{"compound": "PbSi5Ge6", "space_group": "P3m1, trigonal", "method": "SevenNet-l3i5 (machine-learned potential)", "unit cell volume [Å³]": 283.3, "number of formula units Z": 1}
{"compound": "antifluorite Mg2C", "method": "GGA-PBEsol", "unit cell volume (12 atoms) [Å³]": 159.4, "volume per atom [Å³]": 13.29}
{"compound": "L10 HgPt", "method": "r²SCAN", "volume of the unit cell (2 atoms) [Å³]": 35.22}
{"compound": "MoNb3", "space_group": "P4/mmm, tetragonal", "method": "PET-OMAD-S (machine-learned potential)", "volume of the unit cell [Å³]": 67.54, "number of atoms in the cell": 4}
{"compound": "SnWS4", "space_group": "I-4, tetragonal", "method": "GGA-PBEsol", "unit cell volume (Z = 2) [Å³]": 326.9}
{"compound": "Ti2ZrHfC2N2", "space_group": "C2/m, monoclinic", "method": "r²SCAN", "cell volume (32 atoms) [Å³]": 356.3, "volume per atom [Å³]": 11.13}
{"compound": "ZrAg5", "space_group": "F-43m", "method": "PET-OMat-S (machine-learned potential)", "cell volume V [Å³]": 452.0, "number of atoms in the cell": 24}
{"compound": "Ni2FeTi2Zr", "space_group": "P21/m, monoclinic", "method": "GGA-PBEsol", "cell volume V [Å³]": 167.5, "number of formula units Z": 2, "volume per atom [Å³]": 13.96}
{"compound": "Cu6SbAsSe8", "space_group": "Amm2, orthorhombic", "method": "MACE-MPA-0 (machine-learned potential)", "unit cell volume (Z = 2) [Å³]": 733.8}
{"compound": "AlCsAsH", "space_group": "P3m1, trigonal", "method": "GGA-PBEsol", "unit cell volume [Å³]": 96.76, "number of formula units Z": 1}
{"compound": "Nb2C", "space_group": "Pnma", "method": "r2SCAN0", "unit cell volume [Å³]": 166.1, "number of atoms in the cell": 12}
{"compound": "Ru3W5", "space_group": "P4/mmm, tetragonal", "method": "LDA", "cell volume [Å³]": 118.0, "number of atoms in the cell": 8}
{"compound": "In2SeS", "space_group": "P-3m1, trigonal", "method": "revPBE+D3(BJ)", "cell volume V (8 atoms) [Å³]": 218.5, "volume per atom [Å³]": 27.32}
{"compound": "PdSr2O3", "space_group": "Immm, orthorhombic", "method": "r²SCAN", "cell volume (Z = 2) [Å³]": 180.8}
{"compound": "TiScMg", "space_group": "P3m1, trigonal", "method": "PET-MAD-S 1.6 (machine-learned potential)", "unit-cell volume (Z = 1) [Å³]": 64.42}
{"compound": "RuNdSi3", "space_group": "I4mm, tetragonal", "method": "GGA-PBEsol", "cell volume V [Å³]": 170.3, "number of formula units Z": 2}